DFT results

1. chalcopyrite LiAlTe2: G0W0@r2SCAN (with r2SCAN's spin-orbit coupling added) theoretical smallest direct gap from G0W0 with spin-orbit coupling 3.57 eV, theoretical G0W0+SOC direct–fundamental gap difference 0.00 eV
2. cubic Ca2NF (space group Fd-3m, #227), calcium vacancy (V(Ca)): r2SCAN with HSE06 band edges ZPL energy for electron capture by the -1 charge state 1.44 eV, lattice reorganization energy λ (e⁻ capture, initial q = -1) 0.64 eV, mean phonon energy ħω for electron capture at q = -1 49 meV, lower-bound Huang-Rhys factor for capture of an electron by the defect with charge -1 13.0, configuration-coordinate crossing-point barrier for electron capture by the -1 charge state 0.26 eV, emission peak energy for radiative electron capture in charge state -1 0.81 eV
3. tetragonal Sr3SnTe4 (space group P4/mmm, #123), electrons: HSE06 + spin-orbit coupling maximum power factor divided by relaxation time at 300 K 15 ×10¹⁰ W/(m K² s), maximum power factor divided by relaxation time at 600 K 47 ×10¹⁰ W/(m K² s), maximum power factor divided by relaxation time at 900 K 83 ×10¹⁰ W/(m K² s)
4. orthorhombic Si3N2O3 (space group Cmcm, #63): MACE-MPA-0 (machine-learned potential) min. optical phonon freq. at Γ (imag. as negative) -25.47 cm^-1